Simulation summary

According to r²SCAN, intermetallic CaAu8Ga2 (C2/m, no. 12) has an E_hull of 70 meV atom⁻¹, an atomization energy per atom of 3.46 eV atom⁻¹, a DOS at EF of 0.25 per eV per atom, a Sommerfeld constant without mass enhancement of 6.6 mJ/(mol K²), a calculated density of 14.4 g/cm^3 and a spin-orbit-corrected formation energy per atom of -0.262 eV atom⁻¹. According to r²SCAN, lanthanum copper silicide (LaCu3Si) (I4mm, no. 107) has an E_hull of 55 meV atom⁻¹, an atomization energy per atom of 4.41 eV atom⁻¹, a DOS at EF of 0.60 per eV per atom, a Sommerfeld constant without mass enhancement of 7.10 mJ/(mol K²) and a calculated density of 6.95 g/cm^3. At the r2SCAN+rVV10 level, strontium tin antimonide (SrSnSb2) (I4/mcm, no. 140) shows an E_hull of 20 meV atom⁻¹, an atomization energy per atom of 3.36 eV atom⁻¹, a DOS at EF of 0.14 per eV per atom, a Sommerfeld constant without mass enhancement of 1.36 mJ/(mol K²), a calculated density of 6.02 g/cm^3 and a spin-orbit-corrected formation energy per atom of -0.607 eV atom⁻¹. At the r²SCAN level, intermetallic Ca2Au (Pnma, no. 62) shows an E_hull of 5 meV atom⁻¹, an atomization energy per atom of 3.17 eV atom⁻¹, a DOS at EF of 0.70 per eV per atom, a Sommerfeld constant without mass enhancement of 4.95 mJ/(mol K²), a calculated density of 5.36 g/cm^3 and a spin-orbit-corrected formation energy per atom of -0.658 eV atom⁻¹. At the r²SCAN level, La2Ga3Al5 (P-4m2) shows an E_hull of 44 meV atom⁻¹, an atomization energy per atom of 3.90 eV atom⁻¹, a DOS at EF of 0.48 per eV per atom, a Sommerfeld constant without mass enhancement of 11.3 mJ/(mol K²) and a calculated density of 4.98 g/cm^3. According to r²SCAN, intermetallic Ba2AgAu2 (P4/mbm, no. 127) has an E_hull of 57 meV atom⁻¹, an atomization energy per atom of 3.36 eV atom⁻¹, a DOS at EF of 0.51 per eV per atom, a Sommerfeld constant without mass enhancement of 6.00 mJ/(mol K²), a calculated density of 8.29 g/cm^3 and a spin-orbit-corrected formation energy per atom of -0.591 eV atom⁻¹. At the r²SCAN level, NiIr2Zn (Cm) shows an E_hull of 44 meV atom⁻¹, an atomization energy per atom of 5.18 eV atom⁻¹, a DOS at EF of 0.62 per eV per atom, a Sommerfeld constant without mass enhancement of 5.88 mJ/(mol K²), a calculated density of 16.03 g/cm^3 and a spin-orbit-corrected formation energy per atom of -0.092 eV atom⁻¹. According to r²SCAN, intermetallic MgRh5Zn6 (Immm, no. 71) has an E_hull of 0.0 meV atom⁻¹, an atomization energy per atom of 3.62 eV atom⁻¹, a DOS at EF of 0.28 per eV per atom, a Sommerfeld constant without mass enhancement of 8.0 mJ/(mol K²) and a calculated density of 9.45 g/cm^3. At the r²SCAN level, intermetallic Pd3PtCu4 (P4/mmm, no. 123) shows an E_hull of 16 meV atom⁻¹, an atomization energy per atom of 4.32 eV atom⁻¹, a DOS at EF of 0.55 per eV per atom, a Sommerfeld constant without mass enhancement of 10.40 mJ/(mol K²), a calculated density of 11.98 g/cm^3 and a spin-orbit-corrected formation energy per atom of -0.118 eV atom⁻¹. At the r²SCAN level, Ni8 P2 Si1 (Immm, no. 71) shows an E_hull of 57 meV atom⁻¹, an atomization energy per atom of 4.84 eV atom⁻¹, a DOS at EF of 0.55 per eV per atom, a Sommerfeld constant without mass enhancement of 14.2 mJ/(mol K²) and a calculated density of 7.90 g/cm^3. According to r2SCAN+rVV10, barium silver selenide (BaAgSe2) (P4/nmm, no. 129) has an E_hull of 58 meV atom⁻¹, an atomization energy per atom of 3.91 eV atom⁻¹, a DOS at EF of 0.12 per eV per atom, a Sommerfeld constant without mass enhancement of 1.16 mJ/(mol K²) and a calculated density of 6.39 g/cm^3. At the r²SCAN level, chromium iron boride (Cr2FeB2) (Cmmm, no. 65) shows an E_hull of 62 meV atom⁻¹, an atomization energy per atom of 5.08 eV atom⁻¹, a DOS at EF of 0.64 per eV per atom, a Sommerfeld constant without mass enhancement of 7.55 mJ/(mol K²) and a calculated density of 6.70 g/cm^3. At the r2SCAN+rVV10 level, barium scandium antimonide (BaSc2Sb2) (I4/mmm, no. 139) shows an E_hull of 67 meV atom⁻¹, an atomization energy per atom of 4.30 eV atom⁻¹, a DOS at EF of 0.53 per eV per atom, a Sommerfeld constant without mass enhancement of 6.30 mJ/(mol K²), a calculated density of 5.05 g/cm^3 and a spin-orbit-corrected formation energy per atom of -1.053 eV atom⁻¹. At the r²SCAN level, intermetallic Y5Zr (Cm, no. 8) shows an E_hull of 69 meV atom⁻¹, an atomization energy per atom of 4.31 eV atom⁻¹, a DOS at EF of 0.88 per eV per atom, a Sommerfeld constant without mass enhancement of 12.48 mJ/(mol K²) and a calculated density of 4.71 g/cm^3. At the r²SCAN level, CeNiRuGe2 (P4/nmm) shows an E_hull of 2 meV atom⁻¹, an atomization energy per atom of 5.25 eV atom⁻¹, a DOS at EF of 0.62 per eV per atom, a Sommerfeld constant without mass enhancement of 7.35 mJ/(mol K²) and a calculated density of 8.62 g/cm^3. According to r²SCAN, intermetallic Nb2W5Mo5 (C2/m, no. 12) has an E_hull of 10 meV atom⁻¹, an atomization energy per atom of 6.80 eV atom⁻¹, a DOS at EF of 0.43 per eV per atom, a Sommerfeld constant without mass enhancement of 12.2 mJ/(mol K²), a calculated density of 13.64 g/cm^3 and a spin-orbit-corrected formation energy per atom of -0.055 eV atom⁻¹. At the r²SCAN level, intermetallic Pd7Au2 (P-31m, no. 162) shows an E_hull of 17 meV atom⁻¹, an atomization energy per atom of 3.98 eV atom⁻¹, a DOS at EF of 1.09 per eV per atom, a Sommerfeld constant without mass enhancement of 23.22 mJ/(mol K²), a calculated density of 13.54 g/cm^3 and a spin-orbit-corrected formation energy per atom of -0.040 eV atom⁻¹. According to r²SCAN, intermetallic Nb5Fe6Al (Immm, no. 71) has an E_hull of 102 meV atom⁻¹, an atomization energy per atom of 5.33 eV atom⁻¹, a DOS at EF of 0.71 per eV per atom, a Sommerfeld constant without mass enhancement of 20.0 mJ/(mol K²) and a calculated density of 8.09 g/cm^3. At the r2SCAN+rVV10 level, intermetallic Mg2RhBi2 (I4_1/amd, no. 141) shows an E_hull of 136 meV atom⁻¹, an atomization energy per atom of 3.10 eV atom⁻¹, a DOS at EF of 0.39 per eV per atom, a Sommerfeld constant without mass enhancement of 4.55 mJ/(mol K²), a calculated density of 7.81 g/cm^3 and a spin-orbit-corrected formation energy per atom of -0.168 eV atom⁻¹. At the r²SCAN level, BaHg2 (P6/mmm) shows an E_hull of 0.0 meV atom⁻¹, an atomization energy per atom of 1.57 eV atom⁻¹, a DOS at EF of 0.83 per eV per atom, a Sommerfeld constant without mass enhancement of 5.85 mJ/(mol K²), a calculated density of 9.24 g/cm^3 and a spin-orbit-corrected formation energy per atom of -0.638 eV atom⁻¹. At the r²SCAN level, niobium ruthenium boride (Nb2RuB2) (Immm, no. 71) shows an E_hull of 76 meV atom⁻¹, an atomization energy per atom of 6.95 eV atom⁻¹, a DOS at EF of 0.49 per eV per atom, a Sommerfeld constant without mass enhancement of 5.85 mJ/(mol K²) and a calculated density of 8.59 g/cm^3. According to r²SCAN, Y2NiGe2 (C2/m) has an E_hull of 10 meV atom⁻¹, an atomization energy per atom of 5.02 eV atom⁻¹, a DOS at EF of 0.49 per eV per atom, a Sommerfeld constant without mass enhancement of 5.80 mJ/(mol K²) and a calculated density of 6.43 g/cm^3. According to r²SCAN, intermetallic Y2Ni2Zn (Immm, no. 71) has an E_hull of 0.0 meV atom⁻¹, an atomization energy per atom of 4.23 eV atom⁻¹, a DOS at EF of 0.59 per eV per atom, a Sommerfeld constant without mass enhancement of 6.90 mJ/(mol K²) and a calculated density of 6.55 g/cm^3. According to r²SCAN, Y6GeAs2S3 (C2/m) has an E_hull of 16 meV atom⁻¹, an atomization energy per atom of 5.56 eV atom⁻¹, a DOS at EF of 0.25 per eV per atom, a Sommerfeld constant without mass enhancement of 7.1 mJ/(mol K²) and a calculated density of 5.09 g/cm^3.